Calculated properties

formula; symmetry; method; optical reflectivity R at 450 nm [%]; optical reflectivity R at 550 nm [%]; optical reflectivity R at 633 nm [%]; optical reflectivity R at 650 nm [%]
monoclinic La₂Mg₃Rh₂; C2/m; r²SCAN; 53; 55; 54; 54
tetragonal La₂Ru₄Ge₃P; P4mm; r²SCAN; 40; 46; 44; 44
Ca2Cu6Sb5; I4/mmm; r²SCAN; 52; 51; 49; 48
telluronevskite (Bi3TeSe2); P-3m1; r2SCAN+rVV10; 66; 58; 53; 53
HfMn4In; F-43m; r²SCAN; 51; 57; 58; 58
monoclinic Sc₅SiTe₅; C2/m; r2SCAN+rVV10; 40; 39; 38; 37
orthorhombic RaAsF; Cmcm; r2SCAN+rVV10; 15; 11; 36; 37
orthorhombic Nb₂Mo₄Si₅; Ibam; r²SCAN; 49; 51; 52; 52
orthorhombic Rh₅Ga₂As; Pbam; r²SCAN; 55; 61; 59; 59
monoclinic Zr₄NiSi₄; C2/m; r²SCAN; 47; 49; 50; 50
tetragonal Sc₄AuIn₃; P4/mmm; r²SCAN; 49; 48; 48; 48
cubic BaCa₃Pd; Pm-3m; r²SCAN; 53; 48; 56; 57
orthorhombic Ta₃Nb₂Ru; Imma; r²SCAN; 56; 58; 59; 59
tetragonal Ni₂AuAl₃; P4/mmm; r²SCAN; 61; 54; 57; 57
Sr2RhAg; P4/mmm; r²SCAN; 58; 62; 60; 59
rhombohedral ScAu₃Al₇; R-3c; r²SCAN; 58; 56; 56; 57
monoclinic Ba₃Ag₂Al₄; C2/m; r²SCAN; 50; 45; 48; 48
orthorhombic Cr₃Ni₅; Cmmm; r²SCAN; 63; 62; 56; 55
hexagonal ScNi₂B; P6₂22; r²SCAN; 53; 50; 53; 54
trigonal Ni₂PtSn₆; P-31m; r²SCAN; 65; 65; 64; 65
orthorhombic Hf₂ZrC₃; Pnma; r²SCAN; 39; 43; 46; 46
tetragonal Ti₂IrPt; P4/mmm; r²SCAN; 54; 52; 55; 55
Hf4AlC2P; P-6m2; r²SCAN; 44; 44; 50; 50
tetragonal Zr₂Pt₉Bi; P4/mmm; r²SCAN; 59; 55; 60; 60
Th11Ru12C18; I-43m; r²SCAN; 47; 48; 51; 51
cubic FeGe₂; Fm-3m; r²SCAN; 50; 57; 58; 58
hexagonal TiMnP; P-62m; r²SCAN; 50; 53; 55; 56
Ti3Si; P63/mmc; r²SCAN; 53; 58; 57; 56
tetragonal ordered Zr₂Sn₀.₅Ge₀.₅; P4/mcc; r²SCAN; 48; 48; 51; 52
Nb4C3N; P2/c; r²SCAN; 39; 60; 70; 72
orthorhombic LaCu₅Zn₇; Imm2; r²SCAN; 62; 65; 65; 65
Ba2TlIn; Amm2; r²SCAN; 57; 57; 55; 54